BaSrTiO4 (I4mm) | DFT-r2SCAN | cell volume (14 atoms): 205.0 Å³
YGaAl (Pnma, #62) | DFT-r2SCAN | cell volume: 245.6 Å³ | number of atoms in the cell: 12
Zr2TaNbNi4Ge8 (I4mm, #107) | DFT-PBEsol | cell volume: 484.2 Å³ | number of atoms in the cell: 32
LiI (Fm-3m) | PET-OMAD-S (machine-learned potential) | cell volume: 205.2 Å³ | number of formula units Z: 4
ordered Ag2Sn0.5Ge0.5 (P1, #1) | DFT-HSE06 | cell volume: 113.5 Å³ | number of atoms in the cell: 6
WVGe (P4/nmm, #129) | DFT-PBEsol | cell volume: 85.81 Å³ | number of atoms in the cell: 6
TaZn7 (Fm-3m, #225) | DFT-PBEsol | cell volume: 467.7 Å³ | number of formula units Z: 4
Ga(SO4)F (P-1, #2) | DFT-r2SCAN | cell volume (Z = 2): 160.3 Å³
sodium tetraselenophosphate (Na3PSe4) (Pmn21, #31) | DFT-HSE06 | cell volume (16 atoms): 485.5 Å³
Cs2BaSrBi2 (P-4m2, #115) | DFT-HSE06 | cell volume (6 atoms): 319.8 Å³
ZrTi2Co6P6 (Fmmm, #69) | DFT-r2SCAN | cell volume (Z = 4): 730.8 Å³ | volume per atom: 12.18 Å³
LiAgCaPbBr6 (R3, #146) | DFT-r2SCAN | cell volume (hexagonal axes, Z = 3): 899.7 Å³
AuBiF4 (Cmmm, #65) | PET-MAD-S 1.6+D3(BJ) (machine-learned potential) | cell volume (12 atoms): 226.3 Å³
Sc4Ru7Ge2As4 (Fmm2) | DFT-r2SCAN | cell volume: 1064 Å³ | number of formula units Z: 4
CuTeAsSe (R3m, #160) | DFT-r2SCAN | cell volume (hexagonal axes, Z = 3): 310.3 Å³
CaIrAl4Si2 (P4/mmm, #123) | DFT-PBEsol | cell volume: 143.0 Å³ | number of atoms in the cell: 8 | volume per atom: 17.87 Å³
LaAuSi2 (R-3m) | DFT-PBEsol | cell volume (hexagonal axes, 12 atoms): 240.7 Å³
Pb2ZrTiO6 (Amm2) | SevenNet-l3i5+D3(BJ) (machine-learned potential) | cell volume (20 atoms): 279.6 Å³
La2CuVO6 (P4/mmm) | DFT-PBEsol | cell volume: 115.3 Å³ | number of atoms in the cell: 10
HfSnSO (P3m1, #156) | SevenNet-0 (machine-learned potential) (remark: doubtful: it relaxed to a cell whose proportions differ from the given one's by over 8%) | cell volume: 80.34 Å³ | number of formula units Z: 1 | volume per atom: 20.08 Å³
In5GaAlAs7 (R3m, #160) | DFT-r2SCAN | cell volume (hexagonal axes, Z = 3): 911.8 Å³
HgGeS (P21/m, #11) | r²SCAN+rVV10 | cell volume (Z = 2): 145.6 Å³
Mo4Si (Pccm, #49) | DFT-r2SCAN | cell volume (80 atoms): 1186 Å³
Nb15V (Cmmm, #65) | MACE-MPA-0 (machine-learned potential) | cell volume: 575.4 Å³ | number of formula units Z: 2
hexagonal gallium monotelluride | HSE06+D3 | cell volume (8 atoms): 230.5 Å³
Mg3Ir2RhGa3 (P-62m, #189) | HSE12s+SOC | cell volume: 138.4 Å³ | number of atoms in the cell: 9
MgCo3Mn6O16 (P3m1, #156) | BEEF-vdW (remark: not the ground state) | cell volume (26 atoms): 266.6 Å³
manganese disulphide (MnS2) (Fd-3m, #227) | DFT-PBEsol | cell volume: 821.2 Å³ | number of atoms in the cell: 48 | volume per atom: 17.11 Å³
Tl2Ba5Mn5(SO4)12 (P1) | r²SCAN+U | cell volume: 1020 Å³ | number of atoms in the cell: 72 | volume per atom: 14.17 Å³
Sc2Sb (P4/nmm, #129) | DFT-HSE06 | cell volume (6 atoms): 138.2 Å³ | volume per atom: 23.03 Å³
IrPtCu2Al4 (P3m1, #156) | PET-OMat-S (machine-learned potential) | cell volume: 119.0 Å³ | number of atoms in the cell: 8
V15Ta (Cmmm, #65) | DFT-PBEsol | cell volume (Z = 2): 425.1 Å³ | volume per atom: 13.29 Å³